Calculated properties

Q: What does DFT-r2SCAN give for ZnTiN2 [Pna21]?
A: The electric field gradient Vzz at Zn is -0.79 ×10²¹ V/m², the η of the EFG at Zn is 0.96, the Zn NQCC (absolute value) is 2.34 MHz, the highest Zn NQR frequency is 0.622 MHz, the electric field gradient Vzz at Ti is 1.36 ×10²¹ V/m² and the η of the EFG at Ti is 0.88.

Task: estimate the DFT-r2SCAN result for ScMnNiP2 [I-4m2].
Answer: electric field gradient Vzz at Sc -1.18 ×10²¹ V/m², η of the EFG at Sc 0.00, Sc NQCC (absolute value) 6.29 MHz, highest Sc NQR frequency 1.35 MHz, electric field gradient Vzz at Mn -1.59 ×10²¹ V/m² and η of the EFG at Mn 0.00

Task: estimate the DFT-r2SCAN result for ThC₂O₆ [C2/c].
Answer: electric field gradient Vzz at Th -22.4 ×10²¹ V/m², η of the EFG at Th 0.18, Th NQCC (absolute value) 1683 MHz, highest Th NQR frequency 502 MHz, electric field gradient Vzz at C 2.82 ×10²¹ V/m² and η of the EFG at C 0.25

Q: What does r²SCAN+rVV10 give for Y₄SbTe₃ [I4/mmm]?
A: The electric field gradient Vzz at Sb is -3.75 ×10²¹ V/m², the η of the EFG at Sb is 0.00, the Sb NQCC (absolute value) is 49.2 MHz and the highest Sb NQR frequency is 14.8 MHz.

Task: estimate the r²SCAN+rVV10 result for NiAgSb6 [C2/m].
Answer: electric field gradient Vzz at Ni -0.73 ×10²¹ V/m², η of the EFG at Ni 0.32, Ni NQCC (absolute value) 2.84 MHz, highest Ni NQR frequency 1.45 MHz, electric field gradient Vzz at Ag 2.42 ×10²¹ V/m² and η of the EFG at Ag 0.25

Q: What does DFT-r2SCAN give for La2MnPt6B [R-3m]?
A: The electric field gradient Vzz at La is 4.73 ×10²¹ V/m², the η of the EFG at La is 0.00, the La NQCC (absolute value) is 23.6 MHz, the highest La NQR frequency is 5.05 MHz, the electric field gradient Vzz at Mn is -9.02 ×10²¹ V/m² and the η of the EFG at Mn is 0.00.

Q: What does DFT-r2SCAN give for Ca2NiRh3Sn4 [P-4m2]?
A: The electric field gradient Vzz at Ca is 0.86 ×10²¹ V/m², the η of the EFG at Ca is 0.28, the Ca NQCC (absolute value) is 0.846 MHz, the highest Ca NQR frequency is 0.180 MHz, the electric field gradient Vzz at Ni is 0.76 ×10²¹ V/m² and the η of the EFG at Ni is 0.00.

Q: What does DFT-r2SCAN give for RhSc₂La [P4/mmm]?
A: The electric field gradient Vzz at La is -16.2 ×10²¹ V/m², the η of the EFG at La is 0.00, the La NQCC (absolute value) is 80.6 MHz, the highest La NQR frequency is 17.3 MHz, the electric field gradient Vzz at Sc is 0.28 ×10²¹ V/m² and the η of the EFG at Sc is 0.00.